DFT results

Within HSE06, thallium(III) fluoride (TlF3) in Pnma, no. 62 is found to have a conventional cell volume of 206.0 Å³ and a number of atoms in the cell of 16.

Within r²SCAN, Ba2Hg3O4I2 in C2/m, no. 12 is found to have a conventional cell volume of 560.3 Å³ and a number of atoms in the cell of 22.